## Au2Al2Bi (space group I4/mmm)
r2SCAN results
energy above hull (E_hull): 105 meV per atom
energy of cohesion: 3.48 eV atom⁻¹
DOS at EF: 0.32 per eV per atom
bare linear specific-heat coefficient γb: 3.75 mJ/(mol K²)
ρ: 10.87 g/cm3
formation energy with SOC: -0.233 eV atom⁻¹

## tetragonal CuPt9Nb2 (space group P4/mmm, tetragonal)
r2SCAN results
energy above hull (E_hull): 11 meV per atom
energy of cohesion: 6.21 eV atom⁻¹
DOS at EF: 0.43 per eV per atom
bare linear specific-heat coefficient γb: 12.1 mJ/(mol K²)
ρ: 18.18 g/cm3
formation energy with SOC: -0.529 eV atom⁻¹

## rhombohedral Rh9La2Ca (space group R-3m, rhombohedral)
r2SCAN results
energy above hull (E_hull): 28 meV per atom
energy of cohesion: 5.36 eV atom⁻¹
DOS at EF: 1.01 per eV per atom
bare linear specific-heat coefficient γb: 28.6 mJ/(mol K²)
ρ: 9.64 g/cm3

## CsPaTe2 (space group R-3m)
r2SCAN+rVV10 results
energy above hull (E_hull): 26 meV per atom
energy of cohesion: 4.32 eV atom⁻¹
DOS at EF: 0.41 per eV per atom
bare linear specific-heat coefficient γb: 3.84 mJ/(mol K²)
ρ: 6.58 g/cm3
formation energy with SOC: -1.144 eV atom⁻¹

## PdAlSi (space group F-43m)
r2SCAN results
energy above hull (E_hull): 120 meV per atom
energy of cohesion: 4.62 eV atom⁻¹
DOS at EF: 0.32 per eV per atom
bare linear specific-heat coefficient γb: 2.25 mJ/(mol K²)
ρ: 5.53 g/cm3

## cubic Fe3Ta3N (space group Fd-3m, cubic)
r2SCAN results
energy above hull (E_hull): 0.0 meV per atom
energy of cohesion: 6.60 eV atom⁻¹
DOS at EF: 0.41 per eV per atom
bare linear specific-heat coefficient γb: 6.79 mJ/(mol K²)
ρ: 13.03 g/cm3
formation energy with SOC: -0.508 eV atom⁻¹

## orthorhombic Rh2NiFe3 (space group Cmmm, orthorhombic)
r2SCAN results
energy above hull (E_hull): 79 meV per atom
energy of cohesion: 5.05 eV atom⁻¹
DOS at EF: 0.82 per eV per atom
bare linear specific-heat coefficient γb: 11.58 mJ/(mol K²)
ρ: 9.32 g/cm3

## LaPd5Sb (space group R-3)
r2SCAN results
energy above hull (E_hull): 15 meV per atom
energy of cohesion: 4.54 eV atom⁻¹
DOS at EF: 0.31 per eV per atom
bare linear specific-heat coefficient γb: 5.18 mJ/(mol K²)
ρ: 10.1 g/cm3
formation energy with SOC: -0.682 eV atom⁻¹

## hexagonal Al3ZnZr5 (space group P63/mcm, hexagonal)
r2SCAN results
energy above hull (E_hull): 35 meV per atom
energy of cohesion: 4.96 eV atom⁻¹
DOS at EF: 0.68 per eV per atom
bare linear specific-heat coefficient γb: 14.49 mJ/(mol K²)
ρ: 5.62 g/cm3

## monoclinic HfY5P6 (space group C2/m, monoclinic)
r2SCAN results
energy above hull (E_hull): 2 meV per atom
energy of cohesion: 5.74 eV atom⁻¹
DOS at EF: 0.16 per eV per atom
bare linear specific-heat coefficient γb: 4.6 mJ/(mol K²)
ρ: 5.12 g/cm3
formation energy with SOC: -1.797 eV atom⁻¹

## monoclinic PdSr2P (space group P21/m, monoclinic)
r2SCAN+rVV10 results
energy above hull (E_hull): 127 meV per atom
energy of cohesion: 3.88 eV atom⁻¹
DOS at EF: 0.60 per eV per atom
bare linear specific-heat coefficient γb: 5.64 mJ/(mol K²)
ρ: 4.90 g/cm3

## orthorhombic Ti3SiO (space group Cmcm, orthorhombic)
r2SCAN results
energy above hull (E_hull): 0.0 meV per atom
energy of cohesion: 5.91 eV atom⁻¹
DOS at EF: 0.38 per eV per atom
bare linear specific-heat coefficient γb: 4.50 mJ/(mol K²)
ρ: 4.81 g/cm3

## trigonal Ga6IrMg2 (space group P-3m1, trigonal)
r2SCAN results
energy above hull (E_hull): 68 meV per atom
energy of cohesion: 3.30 eV atom⁻¹
DOS at EF: 0.27 per eV per atom
bare linear specific-heat coefficient γb: 5.85 mJ/(mol K²)
ρ: 7.12 g/cm3
formation energy with SOC: -0.228 eV atom⁻¹

## tetragonal Ga4Au3RhLa2 (space group P-4m2, tetragonal)
r2SCAN results
energy above hull (E_hull): 27 meV per atom
energy of cohesion: 4.26 eV atom⁻¹
DOS at EF: 0.54 per eV per atom
bare linear specific-heat coefficient γb: 12.7 mJ/(mol K²)
ρ: 10.24 g/cm3
formation energy with SOC: -0.793 eV atom⁻¹

## hexagonal Fe3Mn (space group P63/mmc, hexagonal)
r2SCAN results
energy above hull (E_hull): 127 meV per atom
energy of cohesion: 4.18 eV atom⁻¹
DOS at EF: 0.71 per eV per atom
bare linear specific-heat coefficient γb: 6.72 mJ/(mol K²)
ρ: 7.72 g/cm3

## monoclinic AgPd8Fe2 (space group C2/m, monoclinic)
r2SCAN results
energy above hull (E_hull): 20 meV per atom
energy of cohesion: 4.21 eV atom⁻¹
DOS at EF: 0.59 per eV per atom
bare linear specific-heat coefficient γb: 15.4 mJ/(mol K²)
ρ: 10.93 g/cm3

## trigonal Cu2TlRb3F9 (space group P-3m1, trigonal)
r2SCAN results
energy above hull (E_hull): 55 meV per atom
energy of cohesion: 3.68 eV atom⁻¹
DOS at EF: 0.13 per eV per atom
bare linear specific-heat coefficient γb: 4.7 mJ/(mol K²)
ρ: 5.46 g/cm3
formation energy with SOC: -2.333 eV atom⁻¹

## Ba8Pd5Ag (space group I-4)
r2SCAN results
energy above hull (E_hull): 27 meV per atom
energy of cohesion: 3.29 eV atom⁻¹
DOS at EF: 0.66 per eV per atom
bare linear specific-heat coefficient γb: 21.8 mJ/(mol K²)
ρ: 5.96 g/cm3

## cubic Co3Mn (space group Fm-3m, cubic)
r2SCAN results
energy above hull (E_hull): 18 meV per atom
energy of cohesion: 4.45 eV atom⁻¹
DOS at EF: 0.65 per eV per atom
bare linear specific-heat coefficient γb: 6.16 mJ/(mol K²)
ρ: 8.36 g/cm3

## tetragonal GaZnPtMn (space group I-4m2, tetragonal)
r2SCAN results
energy above hull (E_hull): 54 meV per atom
energy of cohesion: 3.77 eV atom⁻¹
DOS at EF: 0.29 per eV per atom
bare linear specific-heat coefficient γb: 2.72 mJ/(mol K²)
ρ: 11.14 g/cm3
formation energy with SOC: -0.453 eV atom⁻¹

## orthorhombic AuPd14Mg (space group Amm2, orthorhombic)
r2SCAN results
energy above hull (E_hull): 19 meV per atom
energy of cohesion: 4.04 eV atom⁻¹
DOS at EF: 1.09 per eV per atom
bare linear specific-heat coefficient γb: 41.1 mJ/(mol K²)
ρ: 11.71 g/cm3
formation energy with SOC: -0.129 eV atom⁻¹

## monoclinic Ga2PdBa8 (space group C2/m, monoclinic)
r2SCAN results
energy above hull (E_hull): 43 meV per atom
energy of cohesion: 2.64 eV atom⁻¹
DOS at EF: 0.60 per eV per atom
bare linear specific-heat coefficient γb: 15.5 mJ/(mol K²)
ρ: 4.76 g/cm3

## orthorhombic HfAsTe (space group Immm, orthorhombic)
r2SCAN results
energy above hull (E_hull): 22 meV per atom
energy of cohesion: 4.73 eV atom⁻¹
DOS at EF: 0.12 per eV per atom
bare linear specific-heat coefficient γb: 0.84 mJ/(mol K²)
ρ: 9.37 g/cm3
formation energy with SOC: -0.892 eV atom⁻¹

## tetragonal In4AuTi5 (space group P4/mmm, tetragonal)
r2SCAN results
energy above hull (E_hull): 18 meV per atom
energy of cohesion: 3.94 eV atom⁻¹
DOS at EF: 0.58 per eV per atom
bare linear specific-heat coefficient γb: 13.6 mJ/(mol K²)
ρ: 7.99 g/cm3
formation energy with SOC: -0.312 eV atom⁻¹